{"compound": "amorphous Zr2Al2O7", "system": "interstitial H", "method": "HSE06", "remark": "this method missed its lab check; a learned potential made the glass", "standard deviation of the vertical -1 → 0 trap level above the valence band edge, taken over sites [eV]": 0.21}
{"compound": "monoclinic C10H8Br2N2Pb", "space_group": "C2/c", "method": "r2SCAN+rVV10", "band-gap shift per unit pressure [meV/GPa]": -245, "theoretical slope of Eg versus the natural logarithm of volume [eV]": 2.69, "theoretical volume deformation potential of the minimum direct band gap [eV]": 2.69, "bulk modulus of elasticity [GPa]": 11.0}
{"compound": "cubic Rb3P6N11", "space_group": "P4_132", "method": "HSE06", "electronic part of the relative permittivity (εel)": 3.24, "refractive index n": 1.80, "birefringence Δn": 0.000, "reflectance in the transparent region below the gap": 0.082, "electronic dipole polarizability [Å³ per formula unit]": 29.8}
{"compound": "eulytine-type Bi4Ge3O12", "system": "Ni atom occupying a Ge lattice site (Ni_{Ge})", "method": "r2SCAN with HSE06 band edges", "remark": "further charges may be stable", "PL FWHM (300 K, hole capture, initial charge -2) [eV]": 0.60}
{"compound": "orthorhombic intermetallic Sr4ZnGa3", "space_group": "Pmm2", "method": "r2SCAN", "EFG tensor eigenvalue Vzz for Zn [×10²¹ V/m²]": -7.31, "Zn quadrupolar asymmetry parameter ηQ": 0.03, "absolute value of the nuclear quadrupole coupling constant of zinc [MHz]": 21.5, "position of the highest-frequency peak in the zinc NQR spectrum [MHz]": 6.46}
{"compound": "La3Mg2Sb3O14", "space_group": "R-3m", "method": "r2SCAN", "heat of formation [eV per atom]": -2.68}
{"compound": "trigonal CsNO2", "space_group": "P3_121", "system": "vacancy on the O sublattice (V_{O}), at the chemical potentials of the host's decomposition phases", "method": "r2SCAN with HSE06 band edges", "formation energy (EF = Eg/2) [eV]": 0.99}
{"compound": "tetragonal SnLaOSe2", "space_group": "P4/nmm", "method": "r2SCAN+rVV10", "stiffness coefficient c11 [GPa]": 131, "stiffness coefficient c12 [GPa]": 45.7, "stiffness coefficient c13 [GPa]": 43.2, "stiffness coefficient c33 [GPa]": 36.8, "stiffness coefficient c44 [GPa]": 18.7, "stiffness coefficient c66 [GPa]": 48.6}